{"formula": "ZnSnSbP", "sg": "Cc", "xc": "r2SCAN+rVV10", "total magnetic moment [μB per formula unit]": 0.00}
{"formula": "B2 HgMn", "xc": "LDA (VWN)", "net magnetic moment [μB per formula unit]": 0.00}
{"formula": "Na3PO2S2 (sodium dithiophosphate)", "sg": "C2, #5", "xc": "r2SCAN+rVV10", "total spin moment [μB per formula unit]": 0.00}
{"formula": "W3VSe8", "sg": "P-6m2, #187", "xc": "r2SCAN+D3(BJ)", "total spin moment per formula unit [μB]": 0.99}
{"formula": "CeScSi", "sg": "I4/mmm", "xc": "DFT (r2SCAN)", "remark": "doubtful: the cell isn't fully relaxed", "magnetic moment [μB per formula unit]": 1.96}
{"formula": "PtFe", "sg": "P-6m2, #187", "xc": "DFT-PBE", "remark": "another spin order may be lower", "net moment per formula unit [μB]": 3.12}
{"formula": "BeCO3 (beryllium carbonate)", "sg": "Cc, #9", "xc": "PBE0", "net moment per formula unit [μB]": 0.00}
{"formula": "Hf3Zr3TaOs2", "sg": "I4mm, #107", "xc": "DFT (r2SCAN)", "total spin moment [μB/formula unit]": 0.00}